DFT results

r²SCAN predicts that NiRuMo2 (Cmmm) has a volume of the unit cell of 110.4 Å³ and a number of formula units Z of 2.